Calculated properties

Task: estimate the DFT-r2SCAN result for Y3Mg3AgAu2 in P-62m.
Answer: elastic constant (C11) 99.7 GPa, elastic constant (C12) 51.9 GPa, elastic constant (C13) 63.5 GPa, elastic constant (C33) 90.4 GPa and elastic constant (C44) 39.6 GPa

Q: What does r²SCAN shifted to the HSE06 gap give for Li2BeGeO4 in I-4?
A: The refractive index at 589 nm (across c) is 1.69 and the refractive index at 589 nm (along c) is 1.71.

Q: What does DFT-r2SCAN give for V3MoCr2 in P4/mmm?
A: The permittivity at 633 nm (ε1) is 6.4 and the permittivity at 633 nm (ε2) is 31.

Q: What does DFT-r2SCAN give for Cu9Zn2Ga in P4/mmm?
A: The nearest neighbours (Cu–Cu) is 2.56 Å, the nearest neighbours (Cu–Zn) is 2.56 Å and the nearest neighbours (Cu–Ga) is 2.57 Å.

Q: What does DFT-r2SCAN give for SrMg2Cu2 in I4/mmm?
A: The reflectance (450 nm) is 61 %, the reflectance (550 nm) is 79 %, the reflectance (633 nm) is 81 % and the reflectance (650 nm) is 80 %.

Q: What does DFT-r2SCAN give for DyNi4B in P6/mmm?
A: The field gradient Vzz (B) is -0.57 ×10²¹ V/m², the field gradient's asymmetry (B) is 0.00, the quadrupole coupling size (B) is 0.555 MHz and the highest NQR line (B) is 0.278 MHz.

Task: estimate the r²SCAN+rVV10 result for CdNpI6 in P-31m.
Answer: band centre from the valence band top (filled shells, I 5p) -1.49 eV

Task: estimate the r²SCAN+U+rVV10 result for (NH4)2CrF5·6H2O in P-3c1.
Answer: other spins edge below the valence band top 1.34 eV and other spins edge above the conduction band bottom 0.39 eV

Task: estimate the DFT-PBEsol result for ordered ZnSe0.5Te0.5 in R-3m.
Answer: formation energy -0.3 eV per atom

Task: estimate the r²SCAN+SOC result for Rb3As2(110) in C2/c (18.9 Å film).
Answer: work function 1.9 eV

Q: What does r²SCAN+rVV10 give for C4H4N8 in P21/c?
A: The nearest neighbours (C–H) is 1.07 Å and the nearest neighbours (N–N) is 1.25 Å.

Q: What does DFT-r2SCAN give for lanthanum disilicate (La2Si2O7) in P1 (remark: signs depend on the cell's orientation)?
A: The piezoelectric strain coefficient (d31) is -1.1 pC/N, the piezoelectric strain coefficient (d32) is 0.8 pC/N, the piezoelectric strain coefficient (d33) is 2.0 pC/N, the piezoelectric strain coefficient (d34) is 4.1 pC/N, the piezoelectric strain coefficient (d35) is -1.4 pC/N and the piezoelectric strain coefficient (d36) is 1.1 pC/N.